DFT results

formula & system & theory & (S²σ/τ)_max at T = 900 K subject to abs(S) ≥ 100 μV/K [×10¹⁰ W/(m K² s)] \\
\hline
chalcopyrite silver indium telluride & mobile electrons & HSE06 + SOC & 5.4 \\